{"compound": "CuAuS", "space_group": "Pbcm, #57", "system": "temperature: 100", "method": "r2SCAN", "r2SCAN BTE lattice thermal conductivity along c at 100 K [W m-1 K-1]": 4.31}